DFT results

| formula | symmetry | method | result | observed |
|---|---|---|---|---|
| rock-salt CaSe | Fm-3m | PBE+D3 | static k value 11.6 | static permittivity = 7.8 |
| cubic Ba2 O9 Ru3 | I23, No. 197 | HSE06 hybrid DFT | calculated energy gap 0.00 eV | - |